Compound & Symmetry & System & Theory & Remark & Result \\
\hline
Pd₆Sn₂As & P6̄2m & - & PBEsol + SOC & - & plasma energy (a) 3.8 eV; plasma energy (c) 4.2 eV \\
LiFe₂Rh₃O₈ & R3m & - & r2SCAN+U & - & shear modulus 56 GPa; Young's modulus 152 GPa \\
Ac2Be2O5 & C2/c & - & DFT-r2SCAN & - & net moment 0.00 μB per atom \\
americium arsenate & I4₁/a & - & DFT-r2SCAN & without LO-TO splitting & top optical phonon 813 cm⁻¹ \\
ZnAlPS & - & (112̄0) slab, thickness t ≈ 13 Å (ordered-cell indices), Sb substitution at the outermost P sites & DFT-HSE06 & - & calculated band gap 2.25 eV \\
ordered AuIn₀.₈Al₀.₂ & P1 & - & DFT-r2SCAN & - & mean Bader basin volume (Au) 23.9 Å³; mean Bader basin volume (In) 21.0 Å³; mean Bader basin volume (Al) 7.3 Å³ \\
Ca₂Mn₂C₃ & C2/m & - & DFT-r2SCAN & - & quadrupole coupling size (Mn) 41.5 MHz; highest NQR line (Mn) 11.5 MHz \\
ScTiRuO₆ & P3̄1c & - & DFT-r2SCAN & - & mean Bader basin volume (Sc) 8.7 Å³; mean Bader basin volume (Ti) 6.7 Å³; mean Bader basin volume (Ru) 9.7 Å³; mean Bader basin volume (O) 12.4 Å³ \\